K2LiPS4 in Fddd by r2SCAN+rVV10 -> convex hull distance ΔE_hull 55 meV atom⁻¹, cohesion energy 3.53 eV per atom, density 2.01 g/cm3
Y2CoGe3 in Cm, No. 8 by r2SCAN -> average volume per atom 19.1 Å³/atom
Ti6W5Ru in Immm, No. 71 by r2SCAN -> formation enthalpy -0.04 eV per atom
Na2SrAsH in P4/mmm, No. 123 by r2SCAN -> formation enthalpy -0.70 eV per atom
Ag7Au in Fm-3m, No. 225 by r2SCAN -> incompressibility 109 GPa
Co5FeS8 in F-43m, No. 216 by r2SCAN+U and HSE06 -> total (electronic + ionic) dielectric constant 12.5
Ag2AuSbTe4 in I-42m, No. 121 by LDA (remark: doubtful: it includes the strain energy of another functional's geometry) -> formation enthalpy 0.07 eV per atom
Mg3Pd3Ga8 in Immm, No. 71 by r2SCAN -> formation enthalpy -0.35 eV per atom
P-3m1 Ag2F(01-11) on Pa-3 ZnSe2(110) by r2SCAN+rVV10 -> shortest nearest-neighbor distance across the interface 1.98 Å, interface dipole -0.15 eV
CaMg2Ag4 in I4/mmm, No. 139 by PBEsol (remark: without LO-TO splitting) -> highest phonon wavenumber at q = 0 (without LO–TO splitting) 370 cm⁻¹
V6CoGe in Pm-3, No. 200 by r2SCAN -> density of electronic states at ε_F 1.25 per eV per atom
tungstenite (tungsten disulfide) in P63/mmc, No. 194, (N(S)–O(S)) defect complex by HSE06 (remark: N_S–O_S(0) has its parts in two layers; shallow levels aren't counted) -> most positive stable charge state 0 e
gallium metaphosphate in Cc, No. 9 by r2SCAN -> electron Fröhlich coupling constant 2.13, e⁻ polaron binding energy 179 meV, conduction-band polaron mass 0.82 m_e, Fröhlich polaron coupling constant for holes 7.16, effective longitudinal optical phonon frequency 82 meV
FeSi2 in Cmce, (001) surface, ending in 2 Si over 2 Fe, from the bulk band edges by HSE06 -> surface EA 3.41 eV
Ti3W2B4C3 in P-6m2, (10-11) surface by r2SCAN -> surface energy per unit area 2.98 J/m²
Sr3Au8Bi in R3m, No. 160 by r2SCAN -> intraband plasma frequency 2.84 eV, Fermi velocity v_F (rms) 4.72 ×10⁵ m/s, electrical resistivity times electron MFP 30.9 ×10⁻¹⁶ Ω m², minimum unscreened plasma frequency 1.75 eV, Drude plasma energy (maximum over directions) 3.25 eV, figure of merit ρλ along the optimal transport axis 24.1 ×10⁻¹⁶ Ω m²
Sc4ZrZn in P4/mmm, No. 123 by r2SCAN -> incompressibility 65 GPa
PbTi2O6 in C2/m, No. 12, temp. 600 K by r2SCAN -> third-order force as a percentage of the second-order force for classical thermal displacements 21, four-phonon percentage of the total scattering rate of heat-carrying phonons 12, coherences' conductivity κ_C as a percentage of total lattice thermal conductivity 24
AgScCr2O8 in I-4m2, No. 119, temp. 300 K by r2SCAN -> κ_lat 1.7 W m⁻¹ K⁻¹, isotopically pure lattice thermal conductivity 1.7 W m⁻¹ K⁻¹, lattice contribution to the thermal conductivity with 100 nm grains 1.6 W m⁻¹ K⁻¹, phonon thermal diffusivity 0.66 mm²/s, C_V per unit volume 2.51 MJ/(m³ K), anharmonic phonon linewidth as a percentage of phonon frequency (weighted by heat capacity) 8.0
monoclinic zirconia, (Ge(Zr)–Hf(Zr)) defect complex by r2SCAN -> transition level ε(0/+1) measured from the VBM 0.05 eV, transition level ε(-2/0) measured from the VBM 3.03 eV
V2MoRu3 in P4/mmm, No. 123 by r2SCAN + SOC -> V orbital moment for magnetization along the c axis 0.003 μ_B, Mo orbital moment for magnetization along the c axis -0.005 μ_B, m_L(V) with spins along the a direction -0.001 μ_B, m_L(Mo) with spins along the a direction -0.002 μ_B
ErPdAs in F-43m, on the lattice of ErPdSb by PBEsol+SOC -> calculated E_g 0.00 eV
Pb3HgS4 in P4/mmm, No. 123 by HISS -> lowest zone-center optical phonon frequency (negative if imaginary) -70.01 cm⁻¹
MnFeSi2 in P4/mmm by r2SCAN -> interband ε_2 at 0.5 eV 11, interband ε_2 at 0.75 eV 7.0, interband ε_2 at 1 eV 9.2, interband ε_2 at 1.25 eV 11, interband ε_2 at 1.5 eV 14, interband ε_2 at 2 eV 11
C12H16BrFN2Pd in P-1, No. 2 by r2SCAN+rVV10 -> electron effective mass m_n* (density of states) 3.7 m_e, effective density of states for electrons at T = 300 K 1.8e+20 cm⁻³, energy separation to the next conduction band 0.22 eV, hole eff. mass 18 m_e, hole density-of-states effective mass 9.8 m_e, effective valence band density of states (300 K) 7.7e+20 cm⁻³
AgFe2SbTe4 in Fmm2, No. 42 by LDA (remark: not the ground state) -> magnetic moment 0.80 μ_B/atom
SrMgSi2 (001) surface in Pnma, No. 62, outermost layer a half layer of Mg, subsurface Mg and Si by r2SCAN -> work function 3.69 eV
Sr5Bi2O2 (001) surface in P4/mmm, No. 123, outermost layer a half layer of Bi, subsurface 2 Sr, from the bulk band edges by r2SCAN+rVV10 -> surface ionization energy 5.40 eV
Ga4AsP3 in P-43m, No. 215, Eu(Ga) by HSE06 -> transition level ε(-1/0) measured from the VBM 0.84 eV, transition level ε(-1/0) measured down from the CBM 1.10 eV
KCdIn6 in P4/mmm, No. 123 by r2SCAN -> energy width ΔE of the hyperbolic window 0.00 eV, absorptive part ε_2 of the interband dielectric function averaged from 800 to 2500 nm 53
BaYCuCoO5 in P4/nmm, No. 129 by r2SCAN+U -> elastic tensor component C11 345 GPa, elastic tensor component C12 89.2 GPa, elastic tensor component C13 67.9 GPa, elastic tensor component C33 172 GPa, elastic tensor component C44 49.1 GPa, elastic tensor component C66 51.7 GPa
YScSe3 in R3 by HSE06 -> calculated lowest direct bandgap 2.36 eV, calculated band gap including spin-orbit coupling 2.05 eV, calculated E_g^dir (with SOC) 2.22 eV